DFT results

[PBE] Cu3Al (space group P4/mmm): unit-cell volume (Z = 1) = 50.55 Å³
[PBEsol] PbSrIr2O6 (space group P-6m2): unit-cell volume (10 atoms) = 134.4 Å³, volume per atom = 13.44 Å³
[r2SCAN] Ca2Au15Sn2 (space group R-3m): unit-cell volume (hexagonal axes) = 1153 Å³, number of formula units Z = 3
[r2SCAN] Na2MgPb (space group P63/mmc): unit-cell volume (8 atoms) = 227.7 Å³
[r2SCAN] PdP2O6 (space group Pmna): unit-cell volume = 244.3 Å³, number of atoms in the cell = 18
[PET-OMat-S (machine-learned potential)] AuAg2Sn2 (space group Pmma): unit-cell volume (Z = 2) = 223.7 Å³
[LDA] MgC2 (space group P42/mnm): unit-cell volume (6 atoms) = 72.95 Å³
[LDA] ordered AgZnAl0.5Ga0.5Te3 (space group P1): unit-cell volume (12 atoms) = 344.9 Å³, volume per atom = 28.74 Å³
[r2SCAN+rVV10] C4H5NO4S (space group P-1): unit-cell volume = 290.3 Å³, number of atoms in the cell = 30, volume per atom = 9.677 Å³
[r2SCAN] CoPt4 (space group I4/m): unit-cell volume = 146.7 Å³, number of atoms in the cell = 10
[r2SCAN+U] NiMnIn2O6 (space group P21/c): unit-cell volume = 208.2 Å³, number of atoms in the cell = 20
[vdW-DF3-opt1] La3Rh2In2Ga (space group Amm2): unit-cell volume (Z = 2) = 388.8 Å³, volume per atom = 24.30 Å³